Simulation summary

We ran MPB, on r2SCAN with the gap of HSE06 on GaS$_{3}$Sb in Cmc2$_{1}$ (remark: the shortest wavelength that was tried) and found that its short-wavelength limit of anomalous group-velocity dispersion in a waveguide is 969 nm.

We ran MPB, on r2SCAN with the gap of HSE06 on BaO$_{12}$Sr$_{3}$Ti$_{4}$ in P4/mmm and found that its short-wavelength limit of anomalous group-velocity dispersion in a waveguide is 693 nm.